| Compound | Space group | Functional | ρ [g/cc] | Energy relative to the most stable decomposition products [meV per atom] | Atomization energy per atom [eV per atom] |
|---|---|---|---|---|---|
| Na2Li7As3 | No. 123 | DFT-r2SCAN | 2.82 | 29 | 2.55 |